DFT results

| formula | symmetry | theory | remark | formation energy [eV/atom] | expt. |
|---|---|---|---|---|---|
| orthorhombic BaPtSn4 | Cmcm | DFT-r2SCAN | - | -0.52 | - |
| orthorhombic BaGa2Pt2Sn4Sr | Amm2 | rVV10 | doubtful: it includes the strain energy of another functional's geometry | -0.64 | - |
| orthorhombic LaNi | Cmcm | revTPSS | - | -0.21 | formation enthalpy -49.6 kJ/mol, or -0.257 eV/atom (CrB type) |
| monoclinic AuP | P21/c | r2SCAN+rVV10 | - | -0.10 | - |
| monoclinic C7H8N4Se | P21 | r2SCAN+D3(BJ) | - | -0.03 | - |
| hexagonal IrKS2 | P63/mmc | SCAN | - | -0.86 | - |
| orthorhombic Ag2Au3Ba2 | Cmcm | DFT-r2SCAN | - | -0.57 | - |
| hexagonal Co12P7Pr2 | P-6 | DFT-r2SCAN | - | -0.65 | - |
| monoclinic Co6PdPtTi8 | P2/m | DFT-r2SCAN | - | -0.48 | - |
| Na5Ag3S4 | Pccm | DFT-r2SCAN | - | -0.86 | - |
| tetragonal sodium zinc arsenate | I-4 | DFT (LDA) | doubtful: it relaxed to a cell whose proportions differ from the given one's by over 8% | -1.64 | - |
| tetragonal InY5Zn2 | I4/mcm | DFT-r2SCAN | - | -0.37 | - |
| Cs2CrIF6 | I4/mmm | r2SCAN+U | - | -2.59 | - |
| trigonal Au3CsSe2 | P-3m1 | DFT-PBEsol | - | -0.40 | - |
| trigonal HgTe2Zn | P3m1 | PET-OMAD-S (machine-learned potential) | - | -0.25 | - |
| orthorhombic As2BaIr | Cmcm | r2SCAN+D3(BJ) | - | -0.85 | - |
| rhombohedral AgCa2Zn16 | R3m | DFT-r2SCAN | - | -0.20 | - |
| cubic Cd6O8Sb | Fm-3m | DFT-r2SCAN | - | -1.31 | - |
| monoclinic Cu5O4Sc | P21/c | DFT-r2SCAN | - | -1.29 | - |
| monoclinic O8Sr2Zr3 | C2/m | rVV10 | doubtful: it includes the strain energy of another functional's geometry | -3.51 | - |
| Ag2Ta6N5 | P-3m1 | DFT (LDA) | - | -1.08 | - |
| hexagonal AsAuO2Ti4 | P-6m2 | DFT-r2SCAN | - | -1.59 | - |
| monoclinic C16H16N2O4Zn | P2/c | r2SCAN+rVV10 | - | -0.27 | - |
| tetragonal RhSi2V5 | P-4m2 | r2SCAN+SOC | - | -0.61 | - |
| tetragonal CdGdGe2Pt | I-4m2 | DFT-PBEsol | - | -0.61 | - |
| La2Co2CSi2 | C2/m | DFT (LDA) | doubtful: it includes the strain energy of another functional's geometry | -0.64 | - |
| La6Ag3Ga | P21/m | DFT-r2SCAN | - | -0.28 | - |
| monoclinic Au2IrNb2Ru | P2/m | DFT-PBEsol | - | -0.19 | - |
| γ-tin(IV) nitride | - | PBE+D3 | - | 0.12 | - |
| orthorhombic Cu4Pt7Ti3 | Cmmm | DFT-r2SCAN | - | -0.65 | - |
| tetragonal GeSe4Sn | I-4 | DFT (LDA) | doubtful: it includes the strain energy of another functional's geometry | -0.20 | - |
| cubic perovskite BaNbO3 | - | RPA@r2SCAN | - | -3.06 | - |